Formula & Space group & Functional & Remark & Result & lab value \\
\hline
Ti3PdZn2 & P4/mmm & r2SCAN+rVV10 & the magnetic order is undecided & max. atomic moment 0.78 μB; magnetisation μ0M 0.00 T; magnitude of the spin polarization at the Fermi level 0.00 %; energy change from FM to the most stable non-FM ordering -4 meV per magnetic atom & - \\
Cu3ZrO5 & P-1 & r2SCAN+U & - & max. atomic moment 0.65 μB; magnetisation μ0M 0.00 T; energy change from FM to the most stable non-FM ordering -30 meV per magnetic atom & - \\
Cu2SiO5 & P-1 & r2SCAN & - & max. atomic moment 0.62 μB; magnetisation μ0M 0.00 T & - \\
Ta6Co6Si & Cm & r2SCAN & the magnetic order is undecided & max. atomic moment 1.43 μB; magnetisation μ0M 0.18 T; magnitude of the spin polarization at the Fermi level 11 %; energy change from FM to the most stable non-FM ordering 2 meV per magnetic atom & - \\
Cr2NiIr3 & P-62m & r2SCAN & - & max. atomic moment 2.60 μB; magnetisation μ0M 0.00 T; magnitude of the spin polarization at the Fermi level 0.00 %; energy change from FM to the most stable non-FM ordering -298 meV per magnetic atom & - \\
Mn(BF4)2 & Pnma & r2SCAN+U & the magnetic order is undecided & max. atomic moment 4.33 μB; magnetisation μ0M 0.00 T; energy change from FM to the most stable non-FM ordering 0.0 meV per magnetic atom & - \\
Ta4Nb2Fe7 & R-3m & r2SCAN & - & max. atomic moment 2.71 μB; magnetisation μ0M 0.00 T; magnitude of the spin polarization at the Fermi level 0.00 %; energy change from FM to the most stable non-FM ordering -15 meV per magnetic atom & - \\
Fe3TaSe5 & Pmm2 & r2SCAN+rVV10 & - & max. atomic moment 3.28 μB; magnetisation μ0M 0.00 T; magnitude of the spin polarization at the Fermi level 0.00 %; energy change from FM to the most stable non-FM ordering -198 meV per magnetic atom & - \\
CoTeO3 & Pbca & r2SCAN & - & max. atomic moment 2.49 μB; magnetisation μ0M 0.00 T; energy change from FM to the most stable non-FM ordering -14 meV per magnetic atom & - \\
EuHg3 & P63/mmc & r2SCAN & - & max. atomic moment 6.89 μB; magnetisation μ0M 0.00 T; magnitude of the spin polarization at the Fermi level 0.00 %; energy change from FM to the most stable non-FM ordering -11 meV per magnetic atom & - \\
BaPb3Fe2Nb2O12 & Aem2 & r2SCAN+U & - & max. atomic moment 3.94 μB; magnetisation μ0M 0.00 T; energy change from FM to the most stable non-FM ordering -175 meV per magnetic atom & - \\
MnFe6(PO4)8 & P1 & r2SCAN+U & - & max. atomic moment 3.99 μB; magnetisation μ0M 0.00 T; energy change from FM to the most stable non-FM ordering -32.6 meV per magnetic atom & - \\
Zr6Si & P2_1/m & r2SCAN & - & max. atomic moment 0.30 μB; magnetisation μ0M 0.00 T; magnitude of the spin polarization at the Fermi level 0.00 %; energy change from FM to the most stable non-FM ordering -9 meV per magnetic atom & - \\
Eu3Dy2Si3 & Pnma & r2SCAN & 4f moments left out; the magnetic order is undecided & max. atomic moment 6.77 μB; magnetisation μ0M 1.15 T; magnitude of the spin polarization at the Fermi level 84 %; energy change from FM to the most stable non-FM ordering 2 meV per magnetic atom & - \\
Nb2CoPd9 & I4/mmm & r2SCAN & - & max. atomic moment 2.24 μB; magnetisation μ0M 0.00 T; magnitude of the spin polarization at the Fermi level 0.00 %; energy change from FM to the most stable non-FM ordering -63 meV per magnetic atom & - \\
Sc5MgSi & Cm & r2SCAN & the magnetic order is undecided & max. atomic moment 0.43 μB; magnetisation μ0M 0.17 T; magnitude of the spin polarization at the Fermi level 9 %; energy change from FM to the most stable non-FM ordering -2 meV per magnetic atom & - \\
V4Fe3Si & Fmm2 & r2SCAN & - & max. atomic moment 1.37 μB; magnetisation μ0M 0.06 T; magnitude of the spin polarization at the Fermi level 15 % & - \\
Ba3V2O7 & I4/mmm & r2SCAN & the magnetic order is undecided & max. atomic moment 0.83 μB; magnetisation μ0M 0.14 T; energy change from FM to the most stable non-FM ordering 0.0 meV per magnetic atom & - \\
NbCo2As3 & Pmn2_1 & r2SCAN+rVV10 & the magnetic order is undecided & max. atomic moment 0.41 μB; magnetisation μ0M 0.07 T; magnitude of the spin polarization at the Fermi level 30 %; energy change from FM to the most stable non-FM ordering 0.0 meV per magnetic atom & - \\
KLaVWO6 & R-3 & HSE06 & - & max. atomic moment 1.99 μB; magnetisation μ0M 0.00 T; energy change from FM to the most stable non-FM ordering -65 meV per magnetic atom & - \\
Sr2MoO4 & Cmce & r2SCAN+U & - & max. atomic moment 1.01 μB; magnetisation μ0M 0.00 T; energy change from FM to the most stable non-FM ordering -84 meV per magnetic atom & - \\
TmScIn & P6_3/mmc & r2SCAN & 4f moments left out & max. atomic moment 0.27 μB; magnetisation μ0M 0.12 T; magnitude of the spin polarization at the Fermi level 64 %; energy change from FM to the most stable non-FM ordering 9 meV per magnetic atom & - \\
Fe4Rh3 & R-3m & r2SCAN & - & max. atomic moment 3.14 μB; magnetisation μ0M 1.92 T; magnitude of the spin polarization at the Fermi level 57 %; energy change from FM to the most stable non-FM ordering 62 meV per magnetic atom & - \\
SrMnO2 & P2/c & r2SCAN & - & max. atomic moment 3.91 μB; magnetisation μ0M 0.00 T; energy change from FM to the most stable non-FM ordering -62 meV per magnetic atom & - \\
Fe2Ni3 & I4/mmm & r2SCAN & - & max. atomic moment 2.96 μB; magnetisation μ0M 1.64 T; magnitude of the spin polarization at the Fermi level 55 %; energy change from FM to the most stable non-FM ordering 31 meV per magnetic atom & Fe0.4Ni0.6 (alloy, Fm-3m): saturation moment per atom = 1.45 μB \\
Na2Cu(SO4)2 & C2/m & r2SCAN+U & - & max. atomic moment 0.71 μB; magnetisation μ0M 0.00 T; energy change from FM to the most stable non-FM ordering -11 meV per magnetic atom & - \\
VSbP & Pmm2 & r2SCAN+rVV10 & the magnetic order is undecided & max. atomic moment 0.95 μB; magnetisation μ0M 0.01 T; magnitude of the spin polarization at the Fermi level 4 %; energy change from FM to the most stable non-FM ordering 0.0 meV per magnetic atom & - \\